Computed values

[r2SCAN] tetragonal Pd1 Pt12 V3 [P4/mmm]: states at the Fermi level = 1.00 per eV per atom
[r2SCAN] SrRh(BO3)2 [R-3]: interband ε2 (0.5 eV) = 7.2, interband ε2 (0.75 eV) = 0.19, interband ε2 (1 eV) = 0.00, interband ε2 (1.25 eV) = 0.03, interband ε2 (1.5 eV) = 0.62, interband ε2 (2 eV) = 0.90
[r2SCAN+U+rVV10] rhombohedral H2 Ni6 O7 [R-3m]: density = 6.07 g/cm³, energy above competing phases = 12 meV/atom
[r2SCAN] orthorhombic Al1 Sc1 [Pbam]: elastic constant (C44) = 78.4 GPa, elastic constant (C55) = 76.2 GPa, elastic constant (C66) = 23.2 GPa
[HSE06] tetragonal ordered Sr0.5Ca0.5Se [P4/nmm], substitutional N impurity at the Se site (N_Se), site 2c at 0.25 0.25 0.87: transition level above valence band (+2/0) = 0.48 eV, transition level below conduction band (+2/0) = 2.51 eV, transition level above valence band (0/-1) = 1.37 eV, transition level below conduction band (0/-1) = 1.62 eV
[r2SCAN] rhombohedral O6 Ru1 Y3 [R-3]: energy of formation = -3.14 eV per atom
[r2SCAN+rVV10] C2/c Pd5B2(100) on F-43m BAs(110): shortest distance across = 2.13 Å, interface dipole = -0.244 eV
[optB88-vdW] orthorhombic cesium calcium iodide [Cmcm]: calculated band gap = 3.59 eV